DFT results

Y6Te3Se2S (C2/m) / r2SCAN+rVV10 / resistivity times mean free path along worst axis 110 ×10⁻¹⁶ Ω m²
MgRu2Si2 (I4/mmm) / DFT-r2SCAN / resistivity times mean free path along worst axis 51.6 ×10⁻¹⁶ Ω m²
CoGaRh2 (P4/mmm) / DFT-r2SCAN / resistivity times mean free path along worst axis 13.5 ×10⁻¹⁶ Ω m² / spin polarisation of current 13 %
CoIrY (Imma) / DFT-r2SCAN / resistivity times mean free path along worst axis 16.4 ×10⁻¹⁶ Ω m² / spin polarisation of current 23 %
LaNiY (P21/m) / DFT-r2SCAN / resistivity times mean free path along worst axis 28.7 ×10⁻¹⁶ Ω m²
Pd3Ag (Cmmm) / DFT-r2SCAN / resistivity times mean free path along worst axis 9.00 ×10⁻¹⁶ Ω m² / spin polarisation of current -4 %
BaPt2Si4 (I4/mmm) / DFT-r2SCAN / resistivity times mean free path along worst axis 17.0 ×10⁻¹⁶ Ω m²
AlNi5Zn2 (I4/mmm) / DFT-r2SCAN / resistivity times mean free path along worst axis 14.4 ×10⁻¹⁶ Ω m²
Ca2IrAgC (P4/mmm) / DFT-r2SCAN / resistivity times mean free path along worst axis 53.1 ×10⁻¹⁶ Ω m²
Ca3AgIn3Sn2 (P-62m) / DFT-r2SCAN / resistivity times mean free path along worst axis 41.5 ×10⁻¹⁶ Ω m²
Fe2V5 (C2/m) / DFT-r2SCAN / resistivity times mean free path along worst axis 17.1 ×10⁻¹⁶ Ω m²
Zr2PtP (P21/m) / DFT-r2SCAN / resistivity times mean free path along worst axis 46.7 ×10⁻¹⁶ Ω m²
As4HfNi3PdTiZr (Pm) / DFT-r2SCAN / resistivity times mean free path along worst axis 155 ×10⁻¹⁶ Ω m²
KLiO8Ru2 (C2/m) / DFT-r2SCAN / resistivity times mean free path along worst axis 158 ×10⁻¹⁶ Ω m² / spin polarisation of current 100 %
Sr2Au2Zn (C2/m) / DFT-r2SCAN / resistivity times mean free path along worst axis 32.2 ×10⁻¹⁶ Ω m²
Ti8Nb2Ir (C2/m) / DFT-r2SCAN / resistivity times mean free path along worst axis 25.1 ×10⁻¹⁶ Ω m²